Q: What does r²SCAN+D3(BJ) give for 1T-niobium disulfide (uniaxial strain ε = -2.4% along [1-100])?
A: The average lateral strain is 0.482 %.